Compound, Symmetry, System, Theory, Remark, Result
Ca3Fr4Br10, No. 139, -, r²SCAN+rVV10, -, formation energy -2.21 eV/atom
Ti4SrBa3O12, No. 107, "point defect V_{O}, site 8c at 0.25 0.25 0.48, in the growth that favours it most", r²SCAN with HSE06 band edges, "further charges may be stable; By its imaginary polar vibration the perfect crystal would distort at 0 K, and these numbers are for the undistorted form", formation energy with Fermi level at valence band top (charge +2) -6.12 eV; formation energy with Fermi level at valence band top (charge +1) -2.86 eV
Ga3InAs3Sb, No. 6, on the lattice of InGa3P3Sb, PET-OMat-S (machine-learned potential), -, lowest optical phonon at the zone centre (negative if imaginary) 18.32 cm⁻¹
1L-WSeTe/1L-MoxW1−xS2 (x = 0.25), -, -, r²SCAN+rVV10, -, binding energy 17.90 meV/Å²; spacing 3.677 Å; interface dipole -0.094 eV